Computed values

- BiAu3Mg4 [R-3m]: r²SCAN states at the Fermi level per eV per atom of its element (Au 5d) 0.042, states at the Fermi level per eV per atom of its element (Bi 6s) 0.014, states at the Fermi level per eV per atom of its element (Bi 6p) 0.35
- CdIn2S4 [Fd-3m]: r²SCAN band centre from the valence band top (filled shells, S 3p) -1.88 eV
- ZnPt6La2B [R-3m]: r²SCAN field gradient Vzz (La) 3.33 ×10²¹ V/m², field gradient's asymmetry (La) 0.00, quadrupole coupling size (La) 16.6 MHz, highest NQR line (La) 3.55 MHz, field gradient Vzz (Zn) -10.0 ×10²¹ V/m², field gradient's asymmetry (Zn) 0.00
- IrMgSr2O6 [I4/m]: r²SCAN rms displacement at 298 K (O, c) 0.102 Å, rms displacement at 298 K (O, perpendicular to c) 0.096 Å
- Cr2PdTe6 [P-31m], +1% uniaxial strain along [11-20]: PBEsol+SOC net magnetic moment 0.57 μB/atom
- Cu2HgGeSeTe3 [Cm], +1.2% biaxial strain in the (001) plane: WC computed band gap 0.00 eV
- Al4S4TeSe [Imm2]: PET-OMAD-S (machine-learned potential) formation energy -0.91 eV/atom
- Am2Th3O9 [I-4m2]: r²SCAN mean electron effective mass 20.00 m_e